Q: What does DD-RSH-CAM give for an yttrium-on-ruthenium antisite defect (YRu) in cubic NaYRuH6 in F-43m (remark: further charges may be stable)?
A: The transition level above valence band (+1/0) is 3.90 eV and the transition level below conduction band (+1/0) is 1.17 eV.

Task: estimate the DD-RSH-CAM result for Y on Al's site in Y4Al2O9 in P21/c (site 4e at 0.35 0.68 0.89).
Answer: transition level above valence band (+2/0) 2.00 eV, transition level below conduction band (+2/0) 5.71 eV, transition level above valence band (0/-1) 6.83 eV, transition level below conduction band (0/-1) 0.87 eV, transition level above valence band (-1/-2) 6.92 eV and transition level below conduction band (-1/-2) 0.78 eV

Task: estimate the hybrid DFT (HSE06) result for interstitial O in Ba2Bi2O7 in Imma.
Answer: transition level above valence band (+2/+1) 0.11 eV, transition level below conduction band (+2/+1) 1.32 eV, transition level above valence band (+1/0) 0.99 eV and transition level below conduction band (+1/0) 0.44 eV

Task: estimate the DD-RSH-CAM result for lithium incorporated on the tin sublattice (LiSn) in α-SnS.
Answer: transition level above valence band (0/-1) 0.00 eV and transition level below conduction band (0/-1) 1.08 eV